Calculated properties

V8C2N (space group C2/m) was studied in r²SCAN, where its unit-cell volume (Z = 2) equals 249.5 Å³ and its volume per atom equals 11.34 Å³.

Within HSE, NaLi5H4At2 (space group C222) is found to have a unit-cell volume of 379.5 Å³ and a number of atoms in the cell of 24.

BaAg2SnTe4 (space group I222) was studied in r²SCAN+rVV10, where its unit-cell volume equals 536.0 Å³ and its number of formula units Z equals 2.

YPdSi (space group Pmmn) was studied in r²SCAN, where its unit-cell volume (24 atoms) equals 449.8 Å³.

CsPb2F5 (space group I4/mmm) was studied in r²SCAN+rVV10, where its unit-cell volume (16 atoms) equals 297.4 Å³ and its volume per atom equals 18.59 Å³.

Within r²SCAN, Nb4RhP (space group I422) is found to have a unit-cell volume (Z = 2) of 197.3 Å³.

SnGeAs2 (space group I-42d) was studied in HSE, where its unit-cell volume (16 atoms) equals 403.8 Å³ and its volume per atom equals 25.24 Å³.

Hf3SnO8 (space group Amm2) was studied in LDA, where its unit-cell volume (24 atoms) equals 257.2 Å³.

Ti3V (space group Fm-3m) was studied in r²SCAN, where its unit-cell volume (16 atoms) equals 269.9 Å³ and its volume per atom equals 16.87 Å³.

Hf2TiC3 (space group P-3m1) was studied in r²SCAN, where its unit-cell volume (Z = 1) equals 70.71 Å³ and its volume per atom equals 11.78 Å³.

GaAl5N4P2 (space group P3m1) was studied in PET-MAD-S 1.6 (machine-learned potential), where its unit-cell volume (12 atoms) equals 158.9 Å³.

Within r²SCAN, Ca2NbO4 (space group I4/mmm) is found to have a unit-cell volume (14 atoms) of 188.7 Å³.

Within LDA, SrWS4 (space group I41/a) is found to have a unit-cell volume (24 atoms) of 585.5 Å³.

HfTa2Sn3 (space group Fmmm) was studied in r²SCAN, where its unit-cell volume (144 atoms) equals 3057 Å³ and its volume per atom equals 21.23 Å³.

Within PET-MAD-S 1.6 (machine-learned potential), Ca8Cd3Ag (space group P422) is found to have a unit-cell volume of 397.8 Å³, a number of atoms in the cell of 12 and a volume per atom of 33.15 Å³.

Within SCAN, NbPd (space group P2/m) is found to have a unit-cell volume of 95.54 Å³, a number of formula units Z of 3 and a volume per atom of 15.92 Å³.